HSE06 predicts that CePbKBr6 (P-31c) has a largest magnitude of the magnetisation integrated over one Ce-centred atomic sphere of 0.99 μB.

HSE06 gives La2NiPuO8 (P-1) a largest magnitude of the magnetisation integrated over one Pu-centred atomic sphere of 1.13 μB and a largest magnitude of the magnetisation integrated over one Ni-centred atomic sphere of 0.85 μB.

HSE06 predicts that Ba2CoPtO6 (P-3m1) has a largest magnitude of the magnetisation integrated over one Co-centred atomic sphere of 1.04 μB.

HSE06 gives RbHg2FeF8 (P-1) a largest magnitude of the magnetisation integrated over one Fe-centred atomic sphere of 4.08 μB and a largest magnitude of the magnetisation integrated over one F-centred atomic sphere of 0.10 μB.

HSE06 predicts that C8H8CuN2O6 (P2_1/c) has a largest magnitude of the magnetisation integrated over one Cu-centred atomic sphere of 0.78 μB.

HSE06 predicts that InAgCl5 (C2/c) has a largest magnitude of the magnetisation integrated over one Ag-centred atomic sphere of 0.40 μB and a largest magnitude of the magnetisation integrated over one Cl-centred atomic sphere of 0.12 μB.

HSE06 predicts that Ru3IrO8 (Immm) has a largest magnitude of the magnetisation integrated over one Ru-centred atomic sphere of 1.07 μB and a largest magnitude of the magnetisation integrated over one Ir-centred atomic sphere of 0.40 μB.

HSE06 predicts that TiF3 (Cmmm) has a largest magnitude of the magnetisation integrated over one Ti-centred atomic sphere of 0.72 μB.